r²SCAN + SOC run on AlAsCdSe in R3m finished: intrinsic a-axis thermopower at 900 K = -525 uV/K, Seebeck coefficient S_c of the undoped material at 900 K = -773 uV/K
HSE06 + SOC run on Mg2ZnN2 in I4/mmm finished: intrinsic S at 900 K = -238 uV/K
HSE06 + SOC run on PdSi3P2 in P1 finished: intrinsic Seebeck coefficient along the direction of highest electrical conductivity at room temperature = -224 uV/K, intrinsic Seebeck coefficient along the direction of highest electrical conductivity at 600 K = -188 uV/K, intrinsic Seebeck coefficient along the direction of highest electrical conductivity at 900 K = -178 uV/K, intrinsic Seebeck coefficient along the second most conductive axis at room temperature = -80 uV/K, intrinsic Seebeck coefficient along the second most conductive axis at 600 K = 49 uV/K
r²SCAN + SOC run on AgAlSiTe4 in I-4 finished: intrinsic S at 600 K = -168 uV/K, intrinsic S at 900 K = -158 uV/K
r²SCAN + SOC run on D023 HfAl3 in I4/mmm (remark: The undoped crystal's own electrons and holes change the coefficient by 10 μV/K or more up to 10²¹ per cm³ at 300 K, up to 10²¹ at 600 K and up to 10²¹ at 900 K, and the second set's often at heavier doping and lower temperature too. Those values, of which some even have their sign reversed, hang on the overlap, and on giving electrons and holes the same relaxation time) finished: intrinsic S at room temperature = 1 uV/K
HSE06 + SOC run on CdHgS2 in P3m1 finished: intrinsic S at 900 K = -495 uV/K
HSE06 + SOC run on GaSiTe in R-3m finished: intrinsic S at 600 K = -54 uV/K, intrinsic S at 900 K = -46 uV/K
r²SCAN + SOC run on BCuSSe in I212121 finished: intrinsic S at 900 K = -557 uV/K
HSE06 + SOC run on Ca8Sb6Sr in R-3 finished: intrinsic a-axis thermopower at 900 K = -234 uV/K, Seebeck coefficient S_c of the undoped material at 900 K = 424 uV/K
r²SCAN + SOC run on BaMg2Pb2 in P4/nmm (remark: The undoped crystal's own electrons and holes change the coefficient by 10 μV/K or more up to 10²¹ per cm³ at 300 K, up to 10²¹ at 600 K and up to 10²¹ at 900 K, and the second set's often at heavier doping and lower temperature too. Those values, of which some even have their sign reversed, hang on the overlap, and on giving electrons and holes the same relaxation time. r2SCAN can close a real gap. HSE06 gives these bands no gap) finished: intrinsic S at room temperature = -20 uV/K, intrinsic S at 600 K = -36 uV/K, intrinsic S at 900 K = -43 uV/K
HSE06 + SOC run on Ca3HfN6Zr2 in C2/m finished: intrinsic Seebeck coefficient along the direction of highest electrical conductivity at 900 K = -226 uV/K, intrinsic Seebeck coefficient along the second most conductive axis at 900 K = -222 uV/K, intrinsic thermopower along the third most conductive direction at 900 K = -512 uV/K
HSE06 + SOC run on β-MoSi2 finished: intrinsic S at room temperature = -46 uV/K, intrinsic S at 600 K = -3 uV/K, intrinsic S at 900 K = 41 uV/K